Within r2SCAN, YPdAs in Pnma, #62 is found to have a modulus of elasticity in shear of 55.3 GPa, a modulus of elasticity of 143 GPa, a Poisson ratio (ν) of 0.29, a ρ of 7.78 g/cc, a bulk modulus B of 113 GPa and a universal elastic anisotropy index of 0.12. Y4C2P in Cmcm, #63 was studied in r2SCAN, where its modulus of elasticity in shear equals 65.1 GPa, its modulus of elasticity equals 160 GPa, its Poisson ratio (ν) equals 0.23, its ρ equals 4.88 g/cc, its bulk modulus B equals 99.5 GPa and its universal elastic anisotropy index equals 0.18. Within r2SCAN, Sr3P14 in P21/c is found to have a modulus of elasticity in shear of 14.9 GPa, a modulus of elasticity of 37.2 GPa, a Poisson ratio (ν) of 0.25, a ρ of 2.85 g/cc, a bulk modulus B of 24.2 GPa and a universal elastic anisotropy index of 0.37. Within r2SCAN, Hf2TiMo3C6 in P63/mcm, #193 is found to have a modulus of elasticity in shear of 210 GPa and a modulus of elasticity of 514 GPa. Within r2SCAN, Ca4Y4Mn3SnNb4O24 in P1, #1 is found to have a modulus of elasticity in shear of 49 GPa and a modulus of elasticity of 132 GPa. iodine oxytrifluoride in P212121, #19 was studied in r²SCAN+rVV10, where its modulus of elasticity in shear equals 14.1 GPa, its modulus of elasticity equals 33.7 GPa, its Poisson ratio (ν) equals 0.19, its ρ equals 4.48 g/cc, its bulk modulus B equals 17.8 GPa and its universal elastic anisotropy index equals 0.95. Within r2SCAN, Fe8Co2Ga in C2/m, #12 is found to have a modulus of elasticity in shear of 88 GPa and a modulus of elasticity of 225 GPa. Pt6ZnBi in P4/mmm was studied in r2SCAN, where its modulus of elasticity in shear equals 56.2 GPa, its modulus of elasticity equals 155 GPa, its Poisson ratio (ν) equals 0.38, its ρ equals 18.6 g/cc, its bulk modulus B equals 206 GPa and its universal elastic anisotropy index equals 0.14. Within r2SCAN, PdAgAu6 in Amm2 is found to have a modulus of elasticity in shear of 30.7 GPa, a modulus of elasticity of 86.1 GPa, a Poisson ratio (ν) of 0.40, a ρ of 16.9 g/cc, a bulk modulus B of 150 GPa and a universal elastic anisotropy index of 0.36. Bi2GeO5 in Cmc21, #36 was studied in r2SCAN, where its modulus of elasticity in shear equals 45 GPa and its modulus of elasticity equals 110 GPa. Within r2SCAN, Pt2B in Pnnm is found to have a modulus of elasticity in shear of 62.9 GPa, a modulus of elasticity of 174 GPa, a Poisson ratio (ν) of 0.38, a ρ of 17 g/cc, a bulk modulus B of 241 GPa and a universal elastic anisotropy index of 1.1. ZnAu2F8 in P21/c, #14 was studied in r2SCAN, where its modulus of elasticity in shear equals 15.7 GPa, its modulus of elasticity equals 39.1 GPa, its Poisson ratio (ν) equals 0.25, its ρ equals 6.58 g/cc, its bulk modulus B equals 24.3 GPa and its universal elastic anisotropy index equals 1.4.